Ca5V3O12F [P63/m] | r²SCAN (remark: has imaginary modes) | most imaginary phonon frequency -22 cm^-1 | largest phonon frequency in the Brillouin zone 944 cm^-1
orthorhombic SrSnO3(001) with an orthorhombic SrHfO3(001) overlayer, lattice match 2 | r2SCAN+rVV10 with HSE06 band edges | valence band offset Ev(SrHfO3) − Ev(SrSnO3) 0.0997 eV | conduction band offset Ec(SrHfO3) − Ec(SrSnO3) 2.27 eV